Calculated properties

With MACE-MPA-0 (machine-learned potential), we obtain for SrNiSi2 in R-3m a cell volume (hexagonal axes) of 229.3 Å³ and a number of formula units Z of 3. Calculations on Sc3Rh3Fe2CoCd3 in Imm2 with HSE (remark: doubtful: it relaxed to a cell whose proportions differ from the given one's by over 8%) yield a volume of the unit cell (24 atoms) of 399.8 Å³. With r²SCAN, we obtain for YAgS2 in R3m a unit cell volume (hexagonal axes, Z = 3) of 284.5 Å³ and a volume per atom of 23.71 Å³. With GGA-PBEsol, we obtain for CsYO2 in R-3m a unit cell volume (hexagonal axes) of 216.2 Å³ and a number of atoms in the cell of 12. Calculations on Ta2VC3 in C2/m with r²SCAN yield a cell volume V (24 atoms) of 253.0 Å³. Calculations on MgWO4 in C2 with GGA-PBEsol yield a unit cell volume (12 atoms) of 149.4 Å³. Calculations on In2BNP2 in Cm with HSE yield a volume of the unit cell (12 atoms) of 203.3 Å³ and a volume per atom of 16.94 Å³. Calculations on CoCu2Au3In6 in P2/m with GGA-PBEsol yield a unit-cell volume of 242.3 Å³, a number of atoms in the cell of 12 and a volume per atom of 20.20 Å³. With GGA-PBE, we obtain for SrCaFe2O6 in P4/mmm a unit cell volume of 111.3 Å³, a number of formula units Z of 1 and a volume per atom of 11.13 Å³. With r2SCAN+D3(BJ), we obtain for HfSn2S5Se in P3m1 a conventional cell volume of 210.0 Å³ and a number of atoms in the cell of 9. With GGA-PBE, we obtain for Mg3Zn3SSe5 in Cm a unit cell volume (24 atoms) of 590.2 Å³ and a volume per atom of 24.59 Å³. With r²SCAN, we obtain for Zn3Fe2Al4Te12 in I-42m a unit cell volume (Z = 2) of 1281 Å³. Calculations on B2 RuSi with PET-MAD-S 1.6 (machine-learned potential) yield a unit cell volume (2 atoms) of 24.75 Å³. Calculations on LiSc3 in Pm-3m with PET-OMat-S (machine-learned potential) yield a cell volume V (Z = 1) of 93.70 Å³ and a volume per atom of 23.42 Å³. Calculations on cubic ZrO2 in Fm-3m with SevenNet-0 (machine-learned potential) yield a unit cell volume of 136.5 Å³ and a number of formula units Z of 4. With optB88-vdW, we obtain for zinc-blende GaP in F-43m a unit cell volume of 170.6 Å³ and a number of atoms in the cell of 8. With rev-vdW-DF2, we obtain for Pb3I4Br2 in R-3m a cell volume (hexagonal axes, Z = 3) of 1082 Å³ and a volume per atom of 40.09 Å³. With MACE-MPA-0 (machine-learned potential), we obtain for Co2Si3Ge in Pn-3m a unit cell volume of 162.1 Å³ and a number of formula units Z of 2. With r²SCAN, we obtain for TaIr in P4/nmm a unit cell volume (4 atoms) of 66.05 Å³. Calculations on SrIn5O8 in F-43m with r²SCAN yield a unit cell volume (Z = 4) of 829.3 Å³. Calculations on orthorhombic CaF2 with DFT-LDA yield a unit cell volume of 138.4 Å³, a number of atoms in the cell of 12 and a volume per atom of 11.54 Å³. With r2SCAN+rVV10, we obtain for Ba2ZnWO6 in R-3m a unit cell volume (hexagonal axes) of 826.8 Å³ and a number of formula units Z of 6. Calculations on LiLuNiSn in F-43m with r²SCAN yield a conventional cell volume (Z = 4) of 264.6 Å³ and a volume per atom of 16.54 Å³. With SOGGA, we obtain for LiAlO2 in R-3m a volume of the conventional unit cell (hexagonal axes, Z = 3) of 117.0 Å³.